Task: estimate the r2SCAN+rVV10 result for rhombohedral Ca₃SnBr₈ (calcium tin bromide) [R-3m].
Answer: electron effective mass m* 0.51 m0

Q: What does DFT (r2SCAN) give for orthorhombic Mg₁₄CrAl intermetallic [Amm2]?
A: The Fermi-level DOS projected onto Cr 3d orbitals (per eV per Cr atom) is 0.41 and the Fermi-level DOS projected onto Al 3p orbitals (per eV per Al atom) is 0.40.

Task: estimate the r2SCAN+rVV10 result for tetragonal Sr₂Au₄GeSb₃ [P-4m2].
Answer: reflectivity at 450 nm 46 %, reflectivity at 550 nm 49 %, reflectivity at 633 nm 47 % and reflectivity at 650 nm 47 %

Q: What does hybrid DFT (HSE06) give for CsKNi2Cl8 [R-3]?
A: The magnitude of the largest Ni magnetic moment within atomic spheres is 1.91 μ_B and the magnitude of the largest Cl magnetic moment within atomic spheres is 0.19 μ_B.